{"formula": "LiCaAs", "sg": "Pnma", "xc": "r2SCAN+rVV10", "conventional cell volume [Å³]": 242.6, "number of formula units Z": 4}
{"formula": "alpha-TiBr₃", "xc": "PBE+D3(BJ)", "conventional cell volume (hexagonal axes) [Å³]": 636.2, "number of formula units Z": 6}
{"formula": "TiCo2Al5", "sg": "I4/mmm", "xc": "r2SCAN", "conventional cell volume (16 atoms) [Å³]": 216.2}
{"formula": "KRb₃Ta₄O₁₂", "sg": "Cm", "xc": "PBEsol", "conventional cell volume [Å³]": 653.4, "number of formula units Z": 2}
{"formula": "Eu2PdPtGe6", "sg": "Amm2", "xc": "r2SCAN", "conventional cell volume (20 atoms) [Å³]": 402.3, "volume per atom [Å³]": 20.11}
{"formula": "CsLiAm₂O₄", "sg": "Cmcm", "xc": "r2SCAN", "conventional cell volume (32 atoms) [Å³]": 524.2}
{"formula": "WRhIr2", "sg": "Amm2", "xc": "r2SCAN", "conventional cell volume (16 atoms) [Å³]": 229.0}
{"formula": "AlBN₂", "sg": "P4̄m2", "xc": "MACE-MPA-0 (machine-learned potential)", "conventional cell volume (4 atoms) [Å³]": 32.59}
{"formula": "KAgSe", "sg": "P4/nmm", "xc": "HSE06", "conventional cell volume [Å³]": 158.8, "number of atoms in the cell": 6}
{"formula": "CSe₂", "sg": "R3̄c", "xc": "r2SCAN+D3(BJ)", "conventional cell volume (hexagonal axes) [Å³]": 2120, "number of atoms in the cell": 72, "volume per atom [Å³]": 29.45}
{"formula": "Zr₁₀Ga₂CdIn₃", "sg": "Fmm2", "xc": "PBEsol", "conventional cell volume [Å³]": 1334, "number of formula units Z": 4}
{"formula": "WNbSSe₃", "sg": "P3m1", "xc": "rev-vdW-DF2", "conventional cell volume [Å³]": 123.4, "number of formula units Z": 1}
{"formula": "K₂LiInSb₂", "sg": "P4̄m2", "xc": "PBE", "conventional cell volume (Z = 1) [Å³]": 193.4, "volume per atom [Å³]": 32.23}
{"formula": "Cd₂Zn₄Se₃Te₃", "sg": "P3m1", "xc": "MS-B86bl", "conventional cell volume (Z = 1) [Å³]": 337.3}
{"formula": "Hg4Cd3Se2Te5", "sg": "R3m", "xc": "PBEsol", "conventional cell volume (hexagonal axes, Z = 3) [Å³]": 1375}
{"formula": "VTeS", "sg": "C2/m", "xc": "r2SCAN+rVV10", "conventional cell volume (Z = 4) [Å³]": 260.5}